First-principles data

CrMoF6 (R-3)
functional: r²SCAN+U
Curie point temperature: 31 K
mean-field estimate of the ordering temperature: 41 K
Curie–Weiss temperature: -33 K
magnon bandwidth: 7.6 meV

LuOs3B2 (P6/mmm)
functional: r²SCAN
spectral width of the indefinite-permittivity range: 0.00 eV
mean imaginary part of the interband dielectric function from 800 to 2500 nm: 43

LuNbO4 (C2/c), keeping the BiNbO4 lattice
functional: HSE06+BSE
remark: doubtful
binding energy Eb of the lowest-energy direct exciton: 0.803 eV
lowest bright exciton energy: 4.704 eV
index of refraction n at a wavelength of 589 nm accounting for electron-hole attraction: 2.213

CaCuAu3 (I4mm)
functional: r²SCAN
ε′(633 nm): -6.9
ε2 at 633 nm: 13